Compound & Space group & System & Method & Calculated Kane parameter Ep for the transition across the lowest direct bandgap [eV] \\
\hline
In3AlP4 & I-42m & gap: HSE06, wavelength: 589, thickness: 500 & r2SCAN & 8.97 \\